Calculated properties

rhombohedral FeRu3Si4 (R-3m) / DFT (r2SCAN) / electrical resistivity due to phonon scattering at 300 K in the direction of highest conductivity, calculated with r²SCAN: 4.89 μΩ cm / r2SCAN electrical resistivity anisotropy ratio (max/min): 1.27 / electrical resistivity due to phonon scattering at 77 K, calculated with Ziman's formula and the r2SCAN functional: 0.71 μΩ cm / phonon-limited (1/ρ)(dρ/dT) at T = 300 K from r2SCAN: 0.387 % per K / Drude momentum relaxation time at T = 300 K calculated with r²SCAN: 40.4 fs / Drude plasma frequency calculated with r2SCAN: 4.80 eV
YHf3Ir2 (Fmm2) / DFT (r2SCAN) / electrical resistivity due to phonon scattering at 300 K in the direction of highest conductivity, calculated with r²SCAN: 65.44 μΩ cm / r2SCAN electrical resistivity anisotropy ratio (max/min): 1.83 / electrical resistivity due to phonon scattering at 77 K, calculated with Ziman's formula and the r2SCAN functional: 17.57 μΩ cm / temperature coefficient of resistivity (TCR) due to electron-phonon scattering at 300 K: 0.346 % per K / Drude momentum relaxation time at T = 300 K calculated with r²SCAN: 8.3 fs / Drude plasma frequency calculated with r2SCAN: 2.59 eV